First-principles data

## ScV3N4 (Cmmm)
DFT-PBEsol results
formation energy: -1.4 eV atom⁻¹